Formula	Space group	System	Method	Remark	Result
B1 K1 Li2 O3	Pnma	p-type conduction	r2SCAN+SOC	The holes are so heavy that they may hop rather than move in bands, which the calculation assumes	Seebeck coefficient (1e+18 cm⁻³ doping, 300 K) 791 uV/K; Seebeck coefficient (1e+19 cm⁻³ doping, 300 K) 592 uV/K; Seebeck coefficient (1e+20 cm⁻³ doping, 300 K) 394 uV/K; Seebeck coefficient (1e+21 cm⁻³ doping, 300 K) 194 uV/K
In1 S1	P-6m2	conduction electrons	HSE06+SOC	-	Seebeck coefficient (1e+18 cm⁻³ doping, 300 K) -279 uV/K; Seebeck coefficient (1e+19 cm⁻³ doping, 300 K) -110 uV/K; Seebeck coefficient (1e+20 cm⁻³ doping, 300 K) -30 uV/K
As1 Cu1 Li2	P6_3/mmc	p-type conduction	HSE06+SOC	-	Seebeck coefficient (1e+18 cm⁻³ doping, 300 K) 29 uV/K; Seebeck coefficient (1e+19 cm⁻³ doping, 300 K) 30 uV/K; Seebeck coefficient (1e+20 cm⁻³ doping, 300 K) 34 uV/K; Seebeck coefficient (1e+21 cm⁻³ doping, 300 K) 23 uV/K
Ba1 Te2	I4/mcm	p-type conduction	HSE06+SOC	-	Seebeck coefficient (1e+18 cm⁻³ doping, 300 K) 409 uV/K; Seebeck coefficient (1e+19 cm⁻³ doping, 300 K) 218 uV/K; Seebeck coefficient (1e+20 cm⁻³ doping, 300 K) 74 uV/K; Seebeck coefficient (1e+21 cm⁻³ doping, 300 K) 24 uV/K
Bi1 Cl4 Ga1	C2/c	conduction electrons	HSE06+SOC	-	Seebeck coefficient (1e+18 cm⁻³ doping, 300 K) -582 uV/K; Seebeck coefficient (1e+19 cm⁻³ doping, 300 K) -384 uV/K; Seebeck coefficient (1e+20 cm⁻³ doping, 300 K) -192 uV/K; Seebeck coefficient (1e+21 cm⁻³ doping, 300 K) -42 uV/K
Ga2 S1 Te3 Zn1	P1	p-type conduction	HSE06+SOC	-	Seebeck coefficient (1e+18 cm⁻³ doping, 300 K) 414 uV/K; Seebeck coefficient (1e+19 cm⁻³ doping, 300 K) 227 uV/K; Seebeck coefficient (1e+20 cm⁻³ doping, 300 K) 98 uV/K; Seebeck coefficient (1e+21 cm⁻³ doping, 300 K) 53 uV/K
chalcopyrite CdGeP2	I-42d	holes	HSE06+SOC	-	Seebeck coefficient (1e+18 cm⁻³ doping, 300 K) 380 uV/K; Seebeck coefficient (1e+19 cm⁻³ doping, 300 K) 212 uV/K; Seebeck coefficient (1e+20 cm⁻³ doping, 300 K) 114 uV/K; Seebeck coefficient (1e+21 cm⁻³ doping, 300 K) 48 uV/K
Cu1 O1 Sc1 Se1	P4/nmm	p-type conduction	HSE06+SOC	-	Seebeck coefficient (1e+18 cm⁻³ doping, 300 K) 590 uV/K; Seebeck coefficient (1e+19 cm⁻³ doping, 300 K) 397 uV/K; Seebeck coefficient (1e+20 cm⁻³ doping, 300 K) 224 uV/K; Seebeck coefficient (1e+21 cm⁻³ doping, 300 K) 79 uV/K
Ba1 Ga1 S4 Y1	P2_1/m	p-type conduction	r2SCAN+SOC	-	Seebeck coefficient (1e+18 cm⁻³ doping, 300 K) 559 uV/K; Seebeck coefficient (1e+19 cm⁻³ doping, 300 K) 363 uV/K; Seebeck coefficient (1e+20 cm⁻³ doping, 300 K) 180 uV/K; Seebeck coefficient (1e+21 cm⁻³ doping, 300 K) 43 uV/K
Bi2 Ca2 Se5	P-3m1	p-type conduction	HSE06+SOC	-	Seebeck coefficient (1e+18 cm⁻³ doping, 300 K) 402 uV/K; Seebeck coefficient (1e+19 cm⁻³ doping, 300 K) 216 uV/K; Seebeck coefficient (1e+20 cm⁻³ doping, 300 K) 76 uV/K
Ga7 Te10	R32	p-type conduction	r2SCAN+SOC	The undoped crystal's own electrons and holes change the coefficient by 10 μV/K or more up to 10¹⁹ per cm³ at 900 K, and the second set's often at heavier doping and lower temperature too. Those values hang on the gap, and on giving electrons and holes the same relaxation time. r2SCAN usually makes a gap too narrow. In the DFT code and without spin-orbit coupling, HSE06 gives these bands a gap of 1.58 eV	Seebeck coefficient (1e+18 cm⁻³ doping, 300 K) 586 uV/K; Seebeck coefficient (1e+19 cm⁻³ doping, 300 K) 389 uV/K; Seebeck coefficient (1e+20 cm⁻³ doping, 300 K) 197 uV/K; Seebeck coefficient (1e+21 cm⁻³ doping, 300 K) 16 uV/K
Ca1 F7 Nb1	P2_1/m	p-type conduction	HSE06+SOC	-	Seebeck coefficient (1e+18 cm⁻³ doping, 300 K) 697 uV/K; Seebeck coefficient (1e+19 cm⁻³ doping, 300 K) 498 uV/K; Seebeck coefficient (1e+20 cm⁻³ doping, 300 K) 303 uV/K; Seebeck coefficient (1e+21 cm⁻³ doping, 300 K) 125 uV/K
Ca4 Mg1 Se5	R-3m	p-type conduction	r2SCAN+SOC	-	Seebeck coefficient (1e+18 cm⁻³ doping, 300 K) 472 uV/K; Seebeck coefficient (1e+19 cm⁻³ doping, 300 K) 282 uV/K; Seebeck coefficient (1e+20 cm⁻³ doping, 300 K) 121 uV/K; Seebeck coefficient (1e+21 cm⁻³ doping, 300 K) 35 uV/K
Cs2Mg(H2P2O7)2·2H2O	P-1	p-type conduction	r2SCAN+SOC	The holes are so heavy that they may hop rather than move in bands, which the calculation assumes	Seebeck coefficient (1e+18 cm⁻³ doping, 300 K) 780 uV/K; Seebeck coefficient (1e+19 cm⁻³ doping, 300 K) 582 uV/K; Seebeck coefficient (1e+20 cm⁻³ doping, 300 K) 382 uV/K; Seebeck coefficient (1e+21 cm⁻³ doping, 300 K) 177 uV/K
rhombohedral LaGaO3	R-3c	conduction electrons	r2SCAN+SOC	-	Seebeck coefficient (1e+18 cm⁻³ doping, 300 K) -402 uV/K; Seebeck coefficient (1e+19 cm⁻³ doping, 300 K) -211 uV/K; Seebeck coefficient (1e+20 cm⁻³ doping, 300 K) -68 uV/K
I1 N1 Zr1	R-3m	p-type conduction	r2SCAN+SOC	The undoped crystal's own electrons and holes change the coefficient by 10 μV/K or more up to 10¹⁸ per cm³ at 600 K and up to 10¹⁹ at 900 K, and the second set's often at heavier doping and lower temperature too. Those values hang on the gap, and on giving electrons and holes the same relaxation time. r2SCAN usually makes a gap too narrow. HSE06 gives these bands a gap of 1.07 eV	Seebeck coefficient (1e+18 cm⁻³ doping, 300 K) 441 uV/K; Seebeck coefficient (1e+19 cm⁻³ doping, 300 K) 248 uV/K; Seebeck coefficient (1e+20 cm⁻³ doping, 300 K) 89 uV/K; Seebeck coefficient (1e+21 cm⁻³ doping, 300 K) 22 uV/K